Within DFT-r2SCAN, La2ScRhPd2Sn3 (Amm2) is found to have an elastic constant (C44) of 41.7 GPa, an elastic constant (C55) of 25.7 GPa and an elastic constant (C66) of 58.8 GPa.

Within DFT-r2SCAN, Mg7Sc3 (C2/m, monoclinic) is found to have an elastic constant (C44) of 19.0 GPa, an elastic constant (C55) of 39.9 GPa, an elastic constant (C66) of 49.0 GPa, an elastic constant (C15) of 23.6 GPa, an elastic constant (C25) of -10.2 GPa and an elastic constant (C35) of -12.1 GPa.

Al3CTa3 (Fd-3m, cubic) was studied in DFT-r2SCAN, where its elastic constant (C11) equals 385 GPa, its elastic constant (C12) equals 113 GPa and its elastic constant (C44) equals 116 GPa.

Within DFT-r2SCAN, Pd3Se8 (R-3, rhombohedral) is found to have an elastic constant (C11) of 78.7 GPa, an elastic constant (C12) of 58.2 GPa, an elastic constant (C13) of 47.9 GPa, an elastic constant (C33) of 90.8 GPa, an elastic constant (C44) of 19.9 GPa and an elastic constant (C14) of -9.1 GPa.

La3Au4Sn2 (C2/m) was studied in DFT-r2SCAN, where its elastic constant (C46) equals -3.6 GPa.

Within r²SCAN+rVV10, BCPr2 (C2/m, monoclinic) is found to have an elastic constant (C44) of 33.3 GPa, an elastic constant (C55) of 18.1 GPa, an elastic constant (C66) of 6.8 GPa, an elastic constant (C15) of -4.3 GPa, an elastic constant (C25) of -1.8 GPa and an elastic constant (C35) of 11.4 GPa.

Within DFT-r2SCAN, FeIr3 (P63/mmc) is found to have an elastic constant (C11) of 527 GPa, an elastic constant (C12) of 201 GPa, an elastic constant (C13) of 192 GPa, an elastic constant (C33) of 530 GPa and an elastic constant (C44) of 104 GPa.

CaHf2O8W (Cmmm, orthorhombic) was studied in DFT-r2SCAN, where its elastic constant (C44) equals 62.8 GPa, its elastic constant (C55) equals 96.9 GPa and its elastic constant (C66) equals 37.0 GPa.

Within DFT-r2SCAN, As2BaCr2 (I4/mmm, tetragonal) is found to have an elastic constant (C11) of 92.4 GPa, an elastic constant (C12) of 30.7 GPa, an elastic constant (C13) of 42.6 GPa, an elastic constant (C33) of 77.4 GPa, an elastic constant (C44) of 37.8 GPa and an elastic constant (C66) of 31.9 GPa.

Within r²SCAN+U, MnPtO4 (P21/c) is found to have an elastic constant (C11) of 329 GPa, an elastic constant (C12) of 195 GPa, an elastic constant (C13) of 146 GPa, an elastic constant (C22) of 345 GPa, an elastic constant (C23) of 189 GPa and an elastic constant (C33) of 401 GPa.

CH3NdO7S (P4_3, tetragonal) was studied in r²SCAN+rVV10, where its elastic constant (C11) equals 95.6 GPa, its elastic constant (C12) equals 5.6 GPa, its elastic constant (C13) equals 28.4 GPa, its elastic constant (C33) equals 103 GPa, its elastic constant (C44) equals 29.5 GPa and its elastic constant (C66) equals 12.1 GPa.

BiF6Li (R-3, rhombohedral) was studied in DFT-r2SCAN, where its elastic constant (C11) equals 37.7 GPa, its elastic constant (C12) equals -1.3 GPa, its elastic constant (C13) equals 16.3 GPa, its elastic constant (C33) equals 58.2 GPa, its elastic constant (C44) equals 24.6 GPa and its elastic constant (C14) equals -7.5 GPa.